Calculated properties

Compound; Space group; Case; Theory; Remark; Grain-interior phonon thermal conductivity parallel to a at 100 nm grain size [W/m-K]; Phonon thermal conductivity in the b direction inside one 100 nm grain [W/m-K]; c-axis κ_ph within one 100 nm crystallite [W/m-K]
NaInSi₂O₆; C2/c, no. 15; 300 K; r²SCAN; -; 2.6; 2.4; 5.4
Ra₃In₂O₅Cl₂; I4/mmm, no. 139; 300 K; r²SCAN; -; 2.3; 2.3; 0.56
magnesium zinc telluride MgZn₃Te₄; I4̄2m, no. 121; 300 K; r2SCAN+rVV10; -; 4.3; 4.3; 3.9
barium palladium fluoride BaPdF₄; I4/mcm, no. 140; 300 K; r²SCAN; -; 1.7; 1.7; 2.3
K₂Cd₂OSe₂; C2/m, no. 12; 300 K; r2SCAN+rVV10; -; 1.0; 1.2; 0.70
strontium manganese nitride Sr₂MnN₃; P1̄, no. 2; 600 K; r²SCAN; -; 1.2; 1.7; 1.8
rubidium palladium sulfide Rb₂Pd₃S₄; Fmmm, no. 69; 300 K; r²SCAN; -; 2.9; 2.6; 0.33
Rb₂Zr(IO₃)₆; R3̄, no. 148; 300 K; r²SCAN; -; 0.98; 0.98; 0.94
cesium cobalt oxide Cs₂CoO₃; Cmce, no. 64; 300 K; r2SCAN+U; -; 1.4; 0.53; 0.61
MnGeSe₃; P2₁/m, no. 11; 300 K; r2SCAN+rVV10; "metallic, and in good metals electrons carry most of the heat; the lattice part leaves out scattering by electrons, so may be too high"; 2.1; 3.2; 0.36
MgZnSnSe4; I-4; at 600 K; r2SCAN+rVV10; -; 1.5; 1.5; 1.7
strontium bismuth indium oxide Sr₂BiIn₃O₈; R3m, no. 160; 300 K; r²SCAN; -; 2.9; 2.9; 2.3
tetragonal ZrOS; P4/nmm; at 600 K; r²SCAN; -; 8.0; 8.0; 3.8
barium copper ruthenium oxide Ba₃Cu₂RuO₉; P3̄m1, no. 164; 300 K; r²SCAN; "metallic, and in good metals electrons carry most of the heat; the lattice part leaves out scattering by electrons, so may be too high"; 1.9; 1.9; 1.8
chromium tin ruthenium oxide CrSnRuO₆; P4₂nm, no. 102; 600 K; r2SCAN+U; -; 6.4; 6.4; 7.1
cesium cobalt scandium selenide CsCoScSe₃; Cmcm, no. 63; 300 K; r2SCAN+rVV10; -; 2.7; 0.69; 1.7
Rb2Al2Sb3; C2/m; at 300 K; r2SCAN+rVV10; "metallic, and in good metals electrons carry most of the heat; the lattice part leaves out scattering by electrons, so may be too high"; 0.52; 0.65; 0.64
Gd₃SbO₇; Cmcm, no. 63; 300 K; r²SCAN; -; 1.4; 1.4; 2.2